Formula  Symmetry  System  Method  Remark  Result
MgCa₂O₃  P3̄m1  (213̄2) surface plane, terminated by MgCa2O3 over MgCa2O3  r2SCAN  -  outer atoms move out from slab middle (Ca) 0.07 Å; outer atoms move out from slab middle (Mg) -0.41 Å
Cu2HgSiSeTe3  Cm  (010) surface, 4.3 Å film  HSEsol  doubtful: the cells may differ in a second way, such as a distortion that only some of them made, so their differences needn't come from the stated change  surface electron affinity 4.4 eV
VBa₂O₄  P2₁/c  -  HSE06, on the structure from r2SCAN+U  -  electronic permittivity in HSE06 3.70
CrTi₅  Cmmm  -  r2SCAN  -  shear modulus 39.9 GPa; Young's modulus 106 GPa; Poisson ratio 0.33; density 4.74 g/cm³; hydrostatic bulk modulus 105 GPa; universal anisotropy index 0.50
Pm-3m SrTiO3(110) on P21/c La2Si2O7(011)  -  -  r2SCAN+rVV10  -  work of separation 0.89 J/m²; shortest distance across 2.39 Å; interface dipole 0.18 eV
InTl₅Cl₆  C2/m  -  r2SCAN+rVV10 shifted to the HSE06 gap  -  refractive index at long wavelengths 2.13; electronic permittivity 4.52; refractive index at 589 nm 2.25; birefringence at long wavelengths 0.000; birefringence at 589 nm 0.001; onset of direct absorption at 1 per μm 2.70 eV
GaBiO₃  P4mm  valence-band holes  HSE06 with spin–orbit coupling  -  Seebeck coefficient at 300 K (doping 1e+18 per cm³) 550 μV/K; Seebeck coefficient at 300 K (doping 1e+19 per cm³) 353 μV/K; Seebeck coefficient at 300 K (doping 1e+20 per cm³) 167 μV/K; Seebeck coefficient at 300 K (doping 1e+21 per cm³) 55 μV/K
Sn₂Ge₁₁Si  R3m  -  LDA  -  calculated band gap 0.0 eV